{"compound": "O3-NaScO2", "space_group": "R-3m", "method": "r2SCAN meta-GGA", "phonon thermal conductivity κph in the direction where it is highest, from the Boltzmann equation with r2SCAN at 300 K [W/m-K]": 15.41, "phonon MFP at 50% of cumulative κL at 300 K from the Boltzmann transport equation with r2SCAN [nm]": 15.8, "κL (avg., isotopically pure, 300 K, r2SCAN-BTE) [W/m-K]": 12.59}
{"compound": "double perovskite TaAlCa2O6", "system": "temperature: 300, grain: 20", "method": "r2SCAN meta-GGA", "phonon thermal conductivity κph in the direction where it is highest, from the Boltzmann equation with r2SCAN at 300 K [W/m-K]": 6.93, "κL (avg., isotopically pure, 300 K, r2SCAN-BTE) [W/m-K]": 6.52, "four-phonon scattering fraction for heat-carrying modes at 300 K from the Boltzmann transport equation with r2SCAN [%]": 6, "phonon MFP at 50% of cumulative κL at 300 K from the Boltzmann transport equation with r2SCAN [nm]": 38.0}
{"compound": "AlSiF7", "space_group": "Imma", "system": "temperature: 300", "method": "r2SCAN meta-GGA", "phonon thermal conductivity κph in the direction where it is highest, from the Boltzmann equation with r2SCAN at 300 K [W/m-K]": 6.52, "lowest directional κL at 300 K (r2SCAN) [W/m-K]": 2.28, "ratio of the largest to the smallest principal lattice thermal conductivity at 300 K calculated with r2SCAN": 2.9, "κL (avg., isotopically pure, 300 K, r2SCAN-BTE) [W/m-K]": 4.63, "mean relative phonon linewidth at 300 K (r2SCAN) [%]": 1.8, "relative coherence contribution to the lattice thermal conductivity at 300 K (BTE, r2SCAN) [%]": 12}
{"compound": "cubic TaCoSr2O6", "space_group": "Fm-3m, cubic", "system": "temperature: 300", "method": "r2SCAN+U", "phonon thermal conductivity κph in the direction where it is highest, from the Boltzmann equation with r2SCAN at 300 K [W/m-K]": 7.42, "lattice thermal conductivity along the least conductive direction at 300 K (BTE, r2SCAN) [W/m-K]": 7.42, "r2SCAN Boltzmann-transport lattice thermal conductivity anisotropy (highest/lowest direction) at 300 K": 1.00, "κL (avg., isotopically pure, 300 K, r2SCAN-BTE) [W/m-K]": 7.44, "mean relative phonon linewidth at 300 K (r2SCAN) [%]": 1.9, "phonon MFP at 50% of cumulative κL at 300 K from the Boltzmann transport equation with r2SCAN [nm]": 6.8}
{"compound": "monoclinic Dy2O6S", "space_group": "C2/c, monoclinic", "method": "r2SCAN meta-GGA", "phonon thermal conductivity κph in the direction where it is highest, from the Boltzmann equation with r2SCAN at 300 K [W/m-K]": 5.33, "phonon MFP at 50% of cumulative κL at 300 K from the Boltzmann transport equation with r2SCAN [nm]": 10.6, "κL (avg., isotopically pure, 300 K, r2SCAN-BTE) [W/m-K]": 4.18, "four-phonon scattering fraction for heat-carrying modes at 300 K from the Boltzmann transport equation with r2SCAN [%]": 9}
{"compound": "LuSeCl", "space_group": "Pbcn", "system": "temperature: 300", "method": "r2SCAN+D4", "phonon thermal conductivity κph in the direction where it is highest, from the Boltzmann equation with r2SCAN at 300 K [W/m-K]": 6.01, "κL (avg., isotopically pure, 300 K, r2SCAN-BTE) [W/m-K]": 4.18, "four-phonon scattering fraction for heat-carrying modes at 300 K from the Boltzmann transport equation with r2SCAN [%]": 11, "phonon MFP at 50% of cumulative κL at 300 K from the Boltzmann transport equation with r2SCAN [nm]": 58.6}
{"compound": "spinel Rh2MgO4", "system": "temperature: 300, grain: 20", "method": "r2SCAN meta-GGA", "phonon thermal conductivity κph in the direction where it is highest, from the Boltzmann equation with r2SCAN at 300 K [W/m-K]": 55.90, "κL (avg., isotopically pure, 300 K, r2SCAN-BTE) [W/m-K]": 56.19, "four-phonon scattering fraction for heat-carrying modes at 300 K from the Boltzmann transport equation with r2SCAN [%]": 3, "phonon MFP at 50% of cumulative κL at 300 K from the Boltzmann transport equation with r2SCAN [nm]": 204.8}
{"compound": "tetragonal BeCu2SiSe4", "space_group": "I-4, tetragonal", "system": "temperature: 300", "method": "r2SCAN meta-GGA", "phonon thermal conductivity κph in the direction where it is highest, from the Boltzmann equation with r2SCAN at 300 K [W/m-K]": 7.07, "lattice thermal conductivity along the least conductive direction at 300 K (BTE, r2SCAN) [W/m-K]": 6.71, "r2SCAN Boltzmann-transport lattice thermal conductivity anisotropy (highest/lowest direction) at 300 K": 1.05, "κL (avg., isotopically pure, 300 K, r2SCAN-BTE) [W/m-K]": 6.90, "mean relative spectral width of the phonon modes at 300 K from Boltzmann transport theory at the r²SCAN level [%]": 1.6, "relative coherence contribution to the lattice thermal conductivity at 300 K (BTE, r2SCAN) [%]": 2}
{"compound": "trigonal Ca2SrI6", "space_group": "P-31m, trigonal", "system": "temperature: 300", "method": "r2SCAN+rVV10", "phonon thermal conductivity κph in the direction where it is highest, from the Boltzmann equation with r2SCAN at 300 K [W/m-K]": 0.66, "lattice thermal conductivity along the least conductive direction at 300 K (BTE, r2SCAN) [W/m-K]": 0.66, "r2SCAN Boltzmann-transport lattice thermal conductivity anisotropy (highest/lowest direction) at 300 K": 1.00, "κL (avg., isotopically pure, 300 K, r2SCAN-BTE) [W/m-K]": 0.66, "mean relative spectral width of the phonon modes at 300 K from Boltzmann transport theory at the r²SCAN level [%]": 3.8, "relative coherence contribution to the lattice thermal conductivity at 300 K (BTE, r2SCAN) [%]": 19}
{"compound": "Ruddlesden-Popper SrLa2Al2O7", "space_group": "I4/mmm", "method": "r2SCAN meta-GGA", "phonon thermal conductivity κph in the direction where it is highest, from the Boltzmann equation with r2SCAN at 300 K [W/m-K]": 9.22, "phonon MFP at 50% of cumulative κL at 300 K from the Boltzmann transport equation with r2SCAN [nm]": 19.7, "κL (avg., isotopically pure, 300 K, r2SCAN-BTE) [W/m-K]": 8.38, "four-phonon scattering fraction for heat-carrying modes at 300 K from the Boltzmann transport equation with r2SCAN [%]": 13}
{"compound": "orthorhombic AuCs3Ge4", "space_group": "Pmmn, orthorhombic", "system": "temperature: 300", "method": "r2SCAN meta-GGA", "phonon thermal conductivity κph in the direction where it is highest, from the Boltzmann equation with r2SCAN at 300 K [W/m-K]": 0.57, "lattice thermal conductivity along the least conductive direction at 300 K (BTE, r2SCAN) [W/m-K]": 0.28, "r2SCAN Boltzmann-transport lattice thermal conductivity anisotropy (highest/lowest direction) at 300 K": 2.02, "κL (avg., isotopically pure, 300 K, r2SCAN-BTE) [W/m-K]": 0.41, "mean relative phonon linewidth at 300 K (r2SCAN) [%]": 6.1, "wave-like tunneling fraction of the lattice thermal conductivity at 300 K calculated with r2SCAN [%]": 19}
{"compound": "cubic HfFeTe", "space_group": "F-43m, cubic", "system": "temperature: 300", "method": "r2SCAN meta-GGA", "phonon thermal conductivity κph in the direction where it is highest, from the Boltzmann equation with r2SCAN at 300 K [W/m-K]": 22.19, "κL (avg., isotopically pure, 300 K, r2SCAN-BTE) [W/m-K]": 23.40, "four-phonon scattering fraction for heat-carrying modes at 300 K from the Boltzmann transport equation with r2SCAN [%]": 3, "phonon MFP at 50% of cumulative κL at 300 K from the Boltzmann transport equation with r2SCAN [nm]": 52.8, "lattice thermal conductivity along the a axis at 300 K from the Boltzmann transport equation with r2SCAN [W/m-K]": 22.19, "component of the lattice thermal conductivity tensor along b at 300 K (DFT-r2SCAN, BTE) [W/m-K]": 22.19}
{"compound": "monoclinic Hf2AgNa3O6", "space_group": "C2/m, monoclinic", "system": "temperature: 300", "method": "r2SCAN meta-GGA", "phonon thermal conductivity κph in the direction where it is highest, from the Boltzmann equation with r2SCAN at 300 K [W/m-K]": 2.40, "lattice thermal conductivity along the least conductive direction at 300 K (BTE, r2SCAN) [W/m-K]": 1.46, "r2SCAN Boltzmann-transport lattice thermal conductivity anisotropy (highest/lowest direction) at 300 K": 1.64, "κL (avg., isotopically pure, 300 K, r2SCAN-BTE) [W/m-K]": 2.04, "mean relative phonon linewidth at 300 K (r2SCAN) [%]": 4.4, "relative coherence contribution to the lattice thermal conductivity at 300 K (BTE, r2SCAN) [%]": 18}
{"compound": "tetragonal Ta2ZnO6", "space_group": "P4_2/mnm, tetragonal", "method": "r2SCAN meta-GGA", "phonon thermal conductivity κph in the direction where it is highest, from the Boltzmann equation with r2SCAN at 300 K [W/m-K]": 4.53, "phonon MFP at 50% of cumulative κL at 300 K from the Boltzmann transport equation with r2SCAN [nm]": 10.0, "κL (avg., isotopically pure, 300 K, r2SCAN-BTE) [W/m-K]": 4.34, "four-phonon scattering fraction for heat-carrying modes at 300 K from the Boltzmann transport equation with r2SCAN [%]": 13}
{"compound": "orthorhombic MgGeN2", "space_group": "Pna2_1, orthorhombic", "system": "temperature: 300", "method": "r2SCAN+rVV10", "phonon thermal conductivity κph in the direction where it is highest, from the Boltzmann equation with r2SCAN at 300 K [W/m-K]": 71.20, "κL (avg., isotopically pure, 300 K, r2SCAN-BTE) [W/m-K]": 73.56, "four-phonon scattering fraction for heat-carrying modes at 300 K from the Boltzmann transport equation with r2SCAN [%]": 2, "phonon MFP at 50% of cumulative κL at 300 K from the Boltzmann transport equation with r2SCAN [nm]": 285.4}
{"compound": "rhombohedral BiDy3Ge3S12", "space_group": "R3c, rhombohedral", "system": "temperature: 300", "method": "r2SCAN meta-GGA", "phonon thermal conductivity κph in the direction where it is highest, from the Boltzmann equation with r2SCAN at 300 K [W/m-K]": 0.58, "κL (avg., isotopically pure, 300 K, r2SCAN-BTE) [W/m-K]": 0.43, "four-phonon scattering fraction for heat-carrying modes at 300 K from the Boltzmann transport equation with r2SCAN [%]": 12, "phonon MFP at 50% of cumulative κL at 300 K from the Boltzmann transport equation with r2SCAN [nm]": 2.6}
{"compound": "trigonal ThLaN2Br", "space_group": "P3m1, trigonal", "system": "temperature: 300", "method": "r2SCAN+rVV10", "phonon thermal conductivity κph in the direction where it is highest, from the Boltzmann equation with r2SCAN at 300 K [W/m-K]": 11.81, "lattice thermal conductivity along the least conductive direction at 300 K (dispersion-corrected r2SCAN) [W/m-K]": 2.73, "κL,max/κL,min (r2SCAN+vdW, 300 K)": 4.3, "κL (avg., isotopically pure, 300 K, r2SCAN-BTE) [W/m-K]": 8.86, "mode-averaged phonon linewidth normalized by frequency at 300 K in r2SCAN with van der Waals corrections [%]": 1.1, "relative coherence contribution to the lattice thermal conductivity at 300 K (BTE, r2SCAN) [%]": 1}
{"compound": "hexagonal Ca3IrC3N3", "space_group": "P6_3/m, hexagonal", "system": "temperature: 300", "method": "r2SCAN meta-GGA", "phonon thermal conductivity κph in the direction where it is highest, from the Boltzmann equation with r2SCAN at 300 K [W/m-K]": 3.38, "lattice thermal conductivity along the least conductive direction at 300 K (BTE, r2SCAN) [W/m-K]": 1.69, "r2SCAN Boltzmann-transport lattice thermal conductivity anisotropy (highest/lowest direction) at 300 K": 2.00, "κL (avg., isotopically pure, 300 K, r2SCAN-BTE) [W/m-K]": 2.27, "mean relative phonon linewidth at 300 K (r2SCAN) [%]": 3.5, "wave-like tunneling fraction of the lattice thermal conductivity at 300 K calculated with r2SCAN [%]": 11}
{"compound": "kesterite ZnCu2GeS4", "space_group": "I-4, tetragonal", "system": "temperature: 300", "method": "r2SCAN meta-GGA", "phonon thermal conductivity κph in the direction where it is highest, from the Boltzmann equation with r2SCAN at 300 K [W/m-K]": 8.58, "κL (avg., isotopically pure, 300 K, r2SCAN-BTE) [W/m-K]": 8.64, "four-phonon scattering fraction for heat-carrying modes at 300 K from the Boltzmann transport equation with r2SCAN [%]": 12, "phonon MFP at 50% of cumulative κL at 300 K from the Boltzmann transport equation with r2SCAN [nm]": 160.1}
{"compound": "low-temperature monoclinic BiPO4", "system": "temperature: 300", "method": "r2SCAN meta-GGA", "phonon thermal conductivity κph in the direction where it is highest, from the Boltzmann equation with r2SCAN at 300 K [W/m-K]": 1.78, "κL (avg., isotopically pure, 300 K, r2SCAN-BTE) [W/m-K]": 1.47, "four-phonon scattering fraction for heat-carrying modes at 300 K from the Boltzmann transport equation with r2SCAN [%]": 13, "phonon MFP at 50% of cumulative κL at 300 K from the Boltzmann transport equation with r2SCAN [nm]": 3.1}
{"compound": "Be2PdS3", "space_group": "P-4m2", "system": "temperature: 300", "method": "r2SCAN meta-GGA", "phonon thermal conductivity κph in the direction where it is highest, from the Boltzmann equation with r2SCAN at 300 K [W/m-K]": 52.40, "lowest directional κL at 300 K (r2SCAN) [W/m-K]": 11.20, "ratio of the largest to the smallest principal lattice thermal conductivity at 300 K calculated with r2SCAN": 4.7, "κL (avg., isotopically pure, 300 K, r2SCAN-BTE) [W/m-K]": 42.04, "mean relative phonon linewidth at 300 K (r2SCAN) [%]": 0.4, "relative coherence contribution to the lattice thermal conductivity at 300 K (BTE, r2SCAN) [%]": 0.0}
{"compound": "RaGeTeO6", "space_group": "P312", "system": "temperature: 300", "method": "r2SCAN meta-GGA", "phonon thermal conductivity κph in the direction where it is highest, from the Boltzmann equation with r2SCAN at 300 K [W/m-K]": 9.52, "lowest directional κL at 300 K (r2SCAN) [W/m-K]": 3.98, "ratio of the largest to the smallest principal lattice thermal conductivity at 300 K calculated with r2SCAN": 2.4, "κL (avg., isotopically pure, 300 K, r2SCAN-BTE) [W/m-K]": 7.78, "mean relative spectral width of the phonon modes at 300 K from Boltzmann transport theory at the r²SCAN level [%]": 1.1, "phonon MFP at 50% of cumulative κL at 300 K from the Boltzmann transport equation with r2SCAN [nm]": 22.2}
{"compound": "Si3O4NF", "space_group": "Cm", "system": "temperature: 300", "method": "r2SCAN meta-GGA", "phonon thermal conductivity κph in the direction where it is highest, from the Boltzmann equation with r2SCAN at 300 K [W/m-K]": 9.53, "lattice thermal conductivity along the least conductive direction at 300 K (BTE, r2SCAN) [W/m-K]": 7.08, "r2SCAN Boltzmann-transport lattice thermal conductivity anisotropy (highest/lowest direction) at 300 K": 1.35, "κL (avg., isotopically pure, 300 K, r2SCAN-BTE) [W/m-K]": 8.46, "mean relative phonon linewidth at 300 K (r2SCAN) [%]": 2.5, "relative coherence contribution to the lattice thermal conductivity at 300 K (BTE, r2SCAN) [%]": 3}
{"compound": "irarsite (IrAsS)", "space_group": "P2_13, cubic", "system": "temperature: 300", "method": "r2SCAN meta-GGA", "phonon thermal conductivity κph in the direction where it is highest, from the Boltzmann equation with r2SCAN at 300 K [W/m-K]": 35.59, "lattice thermal conductivity along the least conductive direction at 300 K (BTE, r2SCAN) [W/m-K]": 35.59, "r2SCAN Boltzmann-transport lattice thermal conductivity anisotropy (highest/lowest direction) at 300 K": 1.00, "κL (avg., isotopically pure, 300 K, r2SCAN-BTE) [W/m-K]": 35.94, "mean relative spectral width of the phonon modes at 300 K from Boltzmann transport theory at the r²SCAN level [%]": 0.2, "phonon MFP at 50% of cumulative κL at 300 K from the Boltzmann transport equation with r2SCAN [nm]": 204.4}